Compound; Space group; Method; Energy of the self-trapped electron level below the conduction band edge [eV]; Self-trapping energy EST for electrons [eV]; Depth of the self-trapped electron level on Th [eV]
KTh2(PO4)3; C2/c; r2SCAN meta-GGA; 2.08; 0.98; 2.08